YZr3 (Pmmn, #59) / r2SCAN / average interband ε₂ between 800 and 2500 nm 43
RbAcMnSe3 (P21/m, #11) / r2SCAN+rVV10 / mean Bader charge on rubidium atoms 0.82 e / mean Bader charge on manganese atoms 1.02 e / mean Bader charge on actinium atoms 2.00 e / mean Bader charge on selenium atoms -1.28 e
rhombohedral Al4C3 (R-3m, #166), P-on-C substitution, Wyckoff position 3a at (0, 0, 0), chemical potentials most favourable to the defect / r2SCAN with HSE06 band edges / defect formation energy E^f for a mid-gap Fermi level 0.92 eV
Sn2SSe3 (C2/m), C2/m order with 46% unlike pairs / r2SCAN0 (remark: doubtful: it includes the strain energy of another functional's geometry) / E_rel (reference: Cm ordering, 50% unlike pairs) 0.024 meV/atom
O′3-type Na3SbCo2O6, (010)-oriented surface, film thickness 4.5 Å / HSE06 (remark: doubtful: the result may owe much to the strain of another method's geometry) / surface electron affinity χ 2.0 eV
Sr5CrN5 (C2/m) / r2SCAN / hole eff. mass (3° from a) 0.84 m_e / effective mass of holes in the b direction 1.0 m_e / effective hole mass along a direction tilted 3° from the normal to the a–b plane 6.5 m_e
CsTlTiBr6 (P312) / r2SCAN+rVV10 / E_hull 114 meV/atom / cohesion energy 3.26 eV/atom / crystal density 4.03 g/cc / formation energy per atom including spin-orbit coupling -1.355 eV/atom
Ba2Pt3O8 (C2/m) / r2SCAN + SOC (remark: The undoped crystal's own electrons and holes change the coefficient by 10 μV/K or more up to 10¹⁸ per cm³ at 900 K, and the second set's often at heavier doping and lower temperature too. Those values hang on the gap, and on giving electrons and holes the same relaxation time. r2SCAN usually makes a gap too narrow. HSE06 gives these bands a gap of 2.56 eV) / undoped thermopower at 600 K with ∇T along the direction of best electrical conduction 692 μV/K / undoped thermopower at 900 K with ∇T along the direction of best electrical conduction 477 μV/K / thermopower S at 600 K (undoped, direction of second-highest electrical conductivity) -15 μV/K / thermopower S at 900 K (undoped, direction of second-highest electrical conductivity) 88 μV/K / 600 K undoped thermopower along the axis of third-highest σ 304 μV/K / 900 K undoped thermopower along the axis of third-highest σ 245 μV/K